Computed values

amorphous Ge9Ag5Te66S20
functional: r²SCAN+rVV10
remark: a learned potential made the glass
cv (harmonic, 100 K): 0.186 J/g·K
cv (harmonic, 150 K): 0.210 J/g·K
cv (harmonic, 200 K): 0.223 J/g·K
cv (harmonic, 250 K): 0.229 J/g·K
cv (harmonic, 300 K): 0.233 J/g·K
cv (harmonic, 400 K): 0.237 J/g·K

amorphous Si18Se39S28Te15
functional: r²SCAN+rVV10
remark: a learned potential made the glass
cv (harmonic, 100 K): 0.231 J/g·K
cv (harmonic, 150 K): 0.282 J/g·K
cv (harmonic, 200 K): 0.314 J/g·K
cv (harmonic, 250 K): 0.335 J/g·K
cv (harmonic, 300 K): 0.349 J/g·K
cv (harmonic, 400 K): 0.365 J/g·K

amorphous 31.6Ta2O5–34.2TiO2–34.2WO3 (mol%)
functional: r²SCAN+rVV10
remark: a learned potential made the glass
cv (harmonic, 500 K): 0.407 J/g·K
cv (harmonic, 600 K): 0.422 J/g·K

amorphous 70.1HfO2–29.9Al2O3 (mol%)
functional: r²SCAN+rVV10
remark: a learned potential made the glass
cv (harmonic, 500 K): 0.436 J/g·K
cv (harmonic, 600 K): 0.454 J/g·K

amorphous Ge27S50Te23
functional: r²SCAN+rVV10
remark: a learned potential made the glass
cv (harmonic, 100 K): 0.222 J/g·K
cv (harmonic, 150 K): 0.278 J/g·K
cv (harmonic, 200 K): 0.313 J/g·K
cv (harmonic, 250 K): 0.334 J/g·K
cv (harmonic, 300 K): 0.347 J/g·K
cv (harmonic, 400 K): 0.362 J/g·K

amorphous Ta67N33
functional: r2SCAN
remark: a learned potential made the glass; some cells are partly ordered
cv (harmonic, 500 K): 0.185 J/g·K
cv (harmonic, 600 K): 0.189 J/g·K

amorphous Hf65Al35 oxynitride with 50% N
functional: r²SCAN+rVV10
remark: a learned potential made the glass
cv (harmonic, 500 K): 0.363 J/g·K
cv (harmonic, 600 K): 0.377 J/g·K

amorphous 52ZrO2–33BaO–15HfO2 (mol%)
functional: r²SCAN+rVV10
remark: a learned potential made the glass
cv (harmonic, 100 K): 0.169 J/g·K
cv (harmonic, 150 K): 0.242 J/g·K
cv (harmonic, 200 K): 0.296 J/g·K
cv (harmonic, 250 K): 0.335 J/g·K
cv (harmonic, 300 K): 0.362 J/g·K
cv (harmonic, 400 K): 0.396 J/g·K

amorphous 45.6SnO2–43.3ZnO–11.1Ga2O3 (mol%)
functional: r²SCAN+rVV10
remark: a learned potential made the glass
cv (harmonic, 100 K): 0.187 J/g·K
cv (harmonic, 150 K): 0.274 J/g·K
cv (harmonic, 200 K): 0.341 J/g·K
cv (harmonic, 250 K): 0.391 J/g·K
cv (harmonic, 300 K): 0.428 J/g·K
cv (harmonic, 400 K): 0.474 J/g·K

amorphous 50SnO2–33.7GeO2–16.3In2O3 (mol%)
functional: r²SCAN+rVV10
remark: a learned potential made the glass
cv (harmonic, 100 K): 0.167 J/g·K
cv (harmonic, 150 K): 0.248 J/g·K
cv (harmonic, 200 K): 0.312 J/g·K
cv (harmonic, 250 K): 0.360 J/g·K
cv (harmonic, 300 K): 0.396 J/g·K
cv (harmonic, 400 K): 0.444 J/g·K

amorphous C53Si47 (mass density 2.746 g cm⁻³)
functional: r²SCAN+rVV10
remark: a learned potential made the glass
cv (harmonic, 500 K): 1.03 J/g·K
cv (harmonic, 600 K): 1.09 J/g·K

amorphous 43.9In2O3–36GeO2–20.1ZrO2 (mol%)
functional: r²SCAN+rVV10
remark: a learned potential made the glass
cv (harmonic, 100 K): 0.177 J/g·K
cv (harmonic, 150 K): 0.259 J/g·K
cv (harmonic, 200 K): 0.321 J/g·K
cv (harmonic, 250 K): 0.367 J/g·K
cv (harmonic, 300 K): 0.401 J/g·K
cv (harmonic, 400 K): 0.445 J/g·K

amorphous Si89N11 at 2.512 g/cm³
functional: r²SCAN+rVV10
remark: a learned potential made the glass
cv (harmonic, 100 K): 0.279 J/g·K
cv (harmonic, 150 K): 0.442 J/g·K
cv (harmonic, 200 K): 0.567 J/g·K
cv (harmonic, 250 K): 0.656 J/g·K
cv (harmonic, 300 K): 0.719 J/g·K
cv (harmonic, 400 K): 0.798 J/g·K

amorphous W60Ir40
functional: r2SCAN
remark: a learned potential made the glass
cv (harmonic, 100 K): 0.0974 J/g·K
cv (harmonic, 150 K): 0.115 J/g·K
cv (harmonic, 200 K): 0.122 J/g·K
cv (harmonic, 250 K): 0.126 J/g·K
cv (harmonic, 300 K): 0.128 J/g·K
cv (harmonic, 400 K): 0.130 J/g·K

amorphous C91H9 at 2.276 g/cm³
functional: r²SCAN+rVV10
remark: a learned potential made the glass
cv (harmonic, 100 K): 0.131 J/g·K
cv (harmonic, 150 K): 0.280 J/g·K
cv (harmonic, 200 K): 0.448 J/g·K
cv (harmonic, 250 K): 0.621 J/g·K
cv (harmonic, 300 K): 0.789 J/g·K
cv (harmonic, 400 K): 1.09 J/g·K

amorphous As29Sb20Te51
functional: r²SCAN+rVV10
remark: a learned potential made the glass
cv (harmonic, 100 K): 0.180 J/g·K
cv (harmonic, 150 K): 0.201 J/g·K
cv (harmonic, 200 K): 0.211 J/g·K
cv (harmonic, 250 K): 0.215 J/g·K
cv (harmonic, 300 K): 0.218 J/g·K
cv (harmonic, 400 K): 0.221 J/g·K

amorphous Ge28Te62Se10
functional: r²SCAN+rVV10
remark: a learned potential made the glass
cv (harmonic, 100 K): 0.182 J/g·K
cv (harmonic, 150 K): 0.205 J/g·K
cv (harmonic, 200 K): 0.216 J/g·K
cv (harmonic, 250 K): 0.222 J/g·K
cv (harmonic, 300 K): 0.225 J/g·K
cv (harmonic, 400 K): 0.228 J/g·K

amorphous Si30Ge19S37Te14
functional: r²SCAN+rVV10
remark: a learned potential made the glass
cv (harmonic, 100 K): 0.243 J/g·K
cv (harmonic, 150 K): 0.316 J/g·K
cv (harmonic, 200 K): 0.364 J/g·K
cv (harmonic, 250 K): 0.395 J/g·K
cv (harmonic, 300 K): 0.416 J/g·K
cv (harmonic, 400 K): 0.441 J/g·K

amorphous Al77Hf17Sr6 oxynitride with 7% N
functional: r²SCAN+rVV10
remark: a learned potential made the glass
cv (harmonic, 500 K): 0.657 J/g·K
cv (harmonic, 600 K): 0.689 J/g·K

amorphous Si58N33O9 at 2.595 g/cm³
functional: r²SCAN+rVV10
remark: a learned potential made the glass
cv (harmonic, 500 K): 0.920 J/g·K
cv (harmonic, 600 K): 0.971 J/g·K

amorphous Hf0.85Zr0.09Sc0.06O0.788N0.788
functional: r²SCAN+rVV10
remark: a learned potential made the glass
cv (harmonic, 100 K): 0.113 J/g·K
cv (harmonic, 150 K): 0.165 J/g·K
cv (harmonic, 200 K): 0.207 J/g·K
cv (harmonic, 250 K): 0.238 J/g·K
cv (harmonic, 300 K): 0.261 J/g·K
cv (harmonic, 400 K): 0.291 J/g·K

amorphous Ge41As20Te39
functional: r²SCAN+rVV10
remark: a learned potential made the glass
cv (harmonic, 100 K): 0.195 J/g·K
cv (harmonic, 150 K): 0.227 J/g·K
cv (harmonic, 200 K): 0.241 J/g·K
cv (harmonic, 250 K): 0.249 J/g·K
cv (harmonic, 300 K): 0.253 J/g·K
cv (harmonic, 400 K): 0.258 J/g·K

amorphous 42.7La2O3–16.2Nb2O5–29.1SiO2–12Bi2O3 (mol%)
functional: r²SCAN+rVV10
remark: a learned potential made the glass
cv (harmonic, 100 K): 0.174 J/g·K
cv (harmonic, 150 K): 0.244 J/g·K
cv (harmonic, 200 K): 0.294 J/g·K
cv (harmonic, 250 K): 0.331 J/g·K
cv (harmonic, 300 K): 0.358 J/g·K
cv (harmonic, 400 K): 0.394 J/g·K

amorphous 78SiO2–9.9P2O5–12.1CaO (mol%)
functional: r²SCAN+rVV10
remark: a learned potential made the glass
cv (harmonic, 100 K): 0.276 J/g·K
cv (harmonic, 150 K): 0.422 J/g·K
cv (harmonic, 200 K): 0.544 J/g·K
cv (harmonic, 250 K): 0.645 J/g·K
cv (harmonic, 300 K): 0.730 J/g·K
cv (harmonic, 400 K): 0.860 J/g·K